{"compound": "CuSn(PO4)2", "space_group": "#11", "method": "r2SCAN", "unit cell volume (24 atoms) [Å³]": 289.2}
{"compound": "MgZr2N3", "space_group": "#62", "method": "r2SCAN", "cell volume [Å³]": 277.7, "number of atoms in the cell": 24}
{"compound": "L12 AgAu3", "space_group": "#221", "method": "PET-MAD-S 1.6 (machine-learned potential)", "unit-cell volume [Å³]": 70.75, "number of formula units Z": 1, "volume per atom [Å³]": 17.69}
{"compound": "GaVO4 (gallium orthovanadate)", "space_group": "#141", "method": "HSE06", "unit cell volume (Z = 4) [Å³]": 274.5}
{"compound": "Ag2ZnZrSe4", "space_group": "#42", "method": "AM05", "unit cell volume (32 atoms) [Å³]": 822.2}
{"compound": "ScZnAl", "space_group": "Imma", "method": "r2SCAN", "unit-cell volume [Å³]": 206.4, "number of formula units Z": 4}
{"compound": "PdAu4In", "space_group": "#12", "method": "PET-MAD-S 1.6 (machine-learned potential)", "cell volume V (12 atoms) [Å³]": 212.8, "volume per atom [Å³]": 17.73}
{"compound": "Cs2PuI4Br2", "space_group": "#12", "method": "r2SCAN+U", "unit cell volume (18 atoms) [Å³]": 807.8}
{"compound": "YSc3InN5", "space_group": "#8", "method": "PBEsol", "cell volume V [Å³]": 242.3, "number of atoms in the cell": 20}
{"compound": "L21 Ni2MnIn", "method": "PBEsol", "unit cell volume [Å³]": 211.2, "number of atoms in the cell": 16}
{"compound": "LaBiO2I2", "space_group": "P4mm", "method": "r2SCAN+D4", "unit cell volume (6 atoms) [Å³]": 154.9, "volume per atom [Å³]": 25.81}
{"compound": "Li5BiO5", "space_group": "#12", "method": "r2SCAN", "conventional cell volume (Z = 2) [Å³]": 230.9}
{"compound": "GeSi7C8", "space_group": "P3m1", "method": "GFN1-xTB (tight binding)", "conventional cell volume [Å³]": 182.6, "number of formula units Z": 1}
{"compound": "KV3O7", "space_group": "#12", "method": "r2SCAN+U", "volume of the unit cell [Å³]": 571.1, "number of atoms in the cell": 44}
{"compound": "LiPrAl2", "space_group": "#63", "method": "r2SCAN", "unit cell volume (Z = 4) [Å³]": 342.7, "volume per atom [Å³]": 21.42}
{"compound": "La3PtCu", "space_group": "#12", "method": "r2SCAN", "unit-cell volume (20 atoms) [Å³]": 572.4, "volume per atom [Å³]": 28.62}
{"compound": "NiCu2Sn4", "space_group": "#12", "method": "PBEsol", "cell volume (14 atoms) [Å³]": 260.2}
{"compound": "Nb6FeRu", "space_group": "#200", "method": "r2SCAN", "unit-cell volume [Å³]": 132.5, "number of formula units Z": 1}
{"compound": "RbC3O3 (dirubidium rhodizonate)", "space_group": "#12", "method": "r2SCAN", "volume of the unit cell [Å³]": 391.7, "number of atoms in the cell": 28}
{"compound": "RbKCd2P2", "space_group": "#164", "method": "r2SCAN", "conventional cell volume [Å³]": 173.5, "number of formula units Z": 1, "volume per atom [Å³]": 28.92}
{"compound": "NbSiC2", "space_group": "#160", "method": "PET-OMat-S (machine-learned potential)", "unit-cell volume (hexagonal axes) [Å³]": 149.6, "number of formula units Z": 3}
{"compound": "Nb2GaCl6", "space_group": "#12", "method": "r2SCAN+rVV10", "conventional cell volume [Å³]": 417.3, "number of formula units Z": 2, "volume per atom [Å³]": 23.18}
{"compound": "CeIn6Ga", "space_group": "#225", "method": "r2SCAN", "cell volume V (Z = 4) [Å³]": 817.3}
{"compound": "Na2VMo2O8", "space_group": "#2", "method": "PBE+U", "conventional cell volume [Å³]": 158.2, "number of formula units Z": 1}
{"compound": "TiNbO4", "space_group": "#65", "method": "CHGNet 0.3.0 (machine-learned potential)", "unit-cell volume (12 atoms) [Å³]": 138.0}
{"compound": "Cu2GeO2", "space_group": "C2/c", "method": "HISS", "cell volume (Z = 4) [Å³]": 264.2}
{"compound": "Ni2InSb", "space_group": "#31", "method": "SevenNet-0 (machine-learned potential)", "cell volume V [Å³]": 132.5, "number of formula units Z": 2, "volume per atom [Å³]": 16.57}
{"compound": "Nb4CAs3", "space_group": "P3m1", "method": "LDA", "volume of the unit cell [Å³]": 246.1, "number of formula units Z": 2}
{"compound": "Au3VS2Te2", "space_group": "#35", "method": "mBEEF", "unit cell volume [Å³]": 427.3, "number of atoms in the cell": 16, "volume per atom [Å³]": 26.71}
{"compound": "Sc2VO5", "space_group": "#36", "method": "r2SCAN+rVV10", "conventional cell volume (32 atoms) [Å³]": 391.0}
{"compound": "C11H8HgI3N3O", "space_group": "#12", "method": "r2SCAN+rVV10", "unit cell volume [Å³]": 1564, "number of formula units Z": 4}
{"compound": "ZrTi2N4", "space_group": "#62", "method": "HSE06", "cell volume (Z = 4) [Å³]": 298.5}